First-principles data

BaCu3InS4 in Ama2 by GW (G0W0 from r2SCAN) → quasiparticle weight at valence top 0.71, quasiparticle weight at conduction bottom 0.79